[DFT (r2SCAN)] monoclinic Al6 Cu1 Pt1 Ru4 in C2/m: unit-cell volume (Z = 2) = 319.0 Å³
[DFT (r2SCAN)] hcp cadmium in P6_3/mmc: unit-cell volume (2 atoms) = 44.03 Å³
[r2SCAN+rVV10] monoclinic Rb2 S1 Te1 Tl1 in P2_1/m: unit-cell volume = 358.4 Å³, number of formula units Z = 2
[PET-OMAD-S (machine-learned potential)] orthorhombic Al1 As1 Ga2 N1 P1 in C222_1: unit-cell volume (Z = 4) = 409.6 Å³
[DFT (r2SCAN)] rock-salt magnesium oxide: unit-cell volume (8 atoms) = 74.32 Å³
[OFR2] ZrTl2Ga in I4/mmm: unit-cell volume = 171.3 Å³, number of formula units Z = 2
[r2SCAN+rVV10] C12H26S2 in P-1: unit-cell volume (Z = 1) = 316.8 Å³
[revPBE+D3] orthorhombic barium iodide in Pnma: unit-cell volume (12 atoms) = 494.6 Å³, volume per atom = 41.22 Å³
[DFT-PBEsol] orthorhombic B3 Cr2 in Cmcm: unit-cell volume = 153.0 Å³, number of formula units Z = 4
[DFT-PBEsol] trigonal Hg1 S3 Te1 Zn3 in P3m1: unit-cell volume = 182.9 Å³, number of formula units Z = 1
[hybrid DFT (HSE06)] monoclinic Fe1 La1 O6 Sn1 Sr1 in Pc (remark: not the ground state): unit-cell volume (20 atoms) = 254.3 Å³
[DFT (r2SCAN)] orthorhombic As1 Ca1 H1 Zn1 in Cmc2_1: unit-cell volume (16 atoms) = 286.1 Å³, volume per atom = 17.88 Å³